At the r2SCAN+rVV10 level, InPdSb (space group P4₂/mmc) shows a modulus of rigidity of 23 GPa and a Young's modulus (Y) of 65 GPa.

At the DFT (PBEsol) level, K₄Pd₂Se₃Te (space group Cm) (remark: doubtful) shows a mean electronic dielectric constant ε∞ of 7.107 and a mean long-wavelength refractive index of 2.666.

At the r2SCAN+U level, Lu2MgWO6 (space group P1) shows a ΔHf of -3.09 eV atom⁻¹.

According to DFT (r2SCAN), Ni₂RuY₄ (space group C2/m) has a reflectivity at 450 nm of 53 %, a reflectivity at 550 nm of 51 %, a reflectivity at 633 nm of 51 % and a reflectivity at 650 nm of 51 %.

According to hybrid DFT (HSE06), CuGaNb₄ (space group I422) has a lowest optical phonon frequency at Γ (imaginary shown as negative) of 99.46 cm⁻¹.

According to DFT (r2SCAN), Ba₇Pt₅ (space group C2/m) has an incompressibility of 32 GPa.

According to DFT (r2SCAN), PSn₂Ti₆ (space group P6̄2m) has a distance between the nearest titanium and phosphorus atoms of 2.46 angstrom and a distance between the nearest titanium and tin atoms of 2.79 angstrom.

At the DFT (r2SCAN) level, NaGd(SO₄)₂·H₂O (space group P3₂21) (remark: has imaginary modes) shows a most negative vibrational frequency of the lattice of -152 cm⁻¹, a highest phonon frequency ω_max of 3801 cm⁻¹ and a highest zone-center longitudinal optical phonon frequency of 3801 cm⁻¹.

According to r2SCAN+rVV10, P₂Sn₂Sr (space group P3̄m1) has an onset of interband transitions of 1.23 eV, a solar absorptance of an opaque sample of 61 %, a visible light transmission (VLT) through a 10 nm film of 39 %, a hyperbolic bandwidth of 0.00 eV and an average interband ε₂ between 800 and 2500 nm of 0.99.

According to DD-RSH-CAM, interstitial Co in B1 MgO (remark: further charges may be stable) has a trap level Et − Ev (-/0) of 8.41 eV and a trap depth Ec − Et (-/0) of 0.16 eV.

According to r2SCAN+rVV10, C18H8N2 (space group P21/c) has a ΔHf of 0.35 eV atom⁻¹.

At the r2SCAN+rVV10 level, La2CoSe (space group Cmcm) shows a magnetic moment of 0.00 μB/atom.

At the DFT (r2SCAN) level, Pt₆SbSiSr₂ (space group C2/m) shows an average volume per atom of 21.6 Å^3/atom.

At the r2SCAN+U level, Ni(BF4)F (space group C2/c) shows a ⟨q_Bader⟩(Ni) of 1.55 e, a ⟨q_Bader⟩(B) of 2.53 e and a ⟨q_Bader⟩(F) of -0.82 e.

According to r2SCAN+U, Cr₃Li₄O₁₆V₃W₂ (space group P1) has a distance between the nearest lithium and oxygen atoms of 1.76 angstrom, a distance between the nearest tungsten and oxygen atoms of 1.89 angstrom, a distance between the nearest chromium and oxygen atoms of 1.94 angstrom and a distance between the nearest vanadium and oxygen atoms of 1.95 angstrom.

According to r2SCAN+U, CaCo₂O₁₄P₄ (space group P1) has an electric field gradient Vzz at Ca of -2.98 ×10²¹ V/m², a ηQ(Ca) of 0.97, a Ca quadrupolar coupling constant CQ (absolute value) of 2.94 MHz and a frequency of the uppermost Ca NQR line of 0.565 MHz.